| Crystal | Symmetry | Case | Method | Remark | Result |
|---|---|---|---|---|---|
| wurtzite AlN | - | (0001)-plane biaxial strain: +2% | DFT (LDA) | - | mean electron effective mass 0.31 electron masses |
| Er6Y2Se7 | Fm-3m, no. 225 | - | DFT-r2SCAN | 4f levels left out | calculated band gap 0.00 eV |
| K3Na2Cl5 | Immm, no. 71 | -0.5% uniaxial strain parallel to [010] | HSE06@PBE | - | calculated band gap 6.42 eV |
| KLiSe | P4/nmm, no. 129 | - | DFT-r2SCAN | - | calculated band gap 3.22 eV |